Computed values

formula  system  functional  remark  result
fcc iridium  vacancy-assisted diffusion of substitutional Ti on Ir sites  r2SCAN  -  energy barrier for three-dimensional migration 2.64 eV; energy of the highest saddle point for an impurity jump 1.57 eV; diffusivity activation energy E<sub>A</sub> 4.45 eV; energy of vacancy formation 1.58 eV; solute-vacancy binding energy (positive = attractive) -0.22 eV
rutile tin dioxide  vacancy-assisted diffusion of substitutional F on O sites, 1+ charge state  HSE06  The lowest form has the vacancy as far from the guest as the definition allows, so they may repel, and be kept together only by the definition; In r2SCAN, at the highest saddle, a mostly filled level lies 0.13 eV above the host's conduction edge, so with that method's gap the defect may not hold this charge there; r2SCAN's value in the smaller cell, where this and the later corrections are taken, differs from the larger cell's by 0.21 eV; this method missed its lab check  migration barrier in all three dimensions 2.67 eV
polar orthorhombic hafnia  vacancy-mediated O self-diffusion, 2+ charge state  RPA+ on HSE06's orbitals  not checked against measurements  E<sub>mig</sub> for a single NN jump of 2.52 Å 0.59 eV
monoclinic zirconium dioxide  vacancy-assisted diffusion of substitutional C on O sites, neutral charge state  r2SCAN  -  migration energy (E<sub>m</sub>) parallel to [0 1 0] 2.55 eV; energy of the highest saddle point for an impurity jump 2.55 eV; two-dimensional migration barrier ΔE<sub>m</sub> in the (1 0 0) plane (upper limit) 2.91 eV; upper limit of the migration energy for three-dimensional diffusion 2.94 eV
wurtzite aluminum nitride  vacancy-assisted diffusion of substitutional C on N sites, neutral charge state  HSE06  -  energy barrier for migration within the (0 0 1) plane 5.00 eV; energy of the highest saddle point for an impurity jump 4.51 eV
La2O3  Be migration by the vacancy mechanism, hexagonal, on La's site, paired with a vacancy of La, charge -4  HSE06  The guest and the vacancy have formal charges of one sign, so they may repel, and be kept together only by the definition; In earlier runs, with structures that HSE06 relaxed itself, its barrier was 0.81 eV, so r2SCAN's may not suit this or the later methods; this method missed its lab check  (0 0 1) in-plane migration barrier 0.67 eV
NaTl-type LiGa  Li hopping between interstitial positions, path: the easiest  r2SCAN on a learned potential's paths  -  migration barrier 0.02 eV
zinc-blende gallium antimonide  N hopping between interstitial positions, 1- charge state  HSE06  r2SCAN's barrier changed by -0.35 eV from the smaller supercell to the larger, so it may not be converged in the cell's size; The final single points moved r2SCAN's barrier by +0.31 eV, so it depends on the k-points, or on which electronic state a run finds  energy barrier for three-dimensional migration 1.27 eV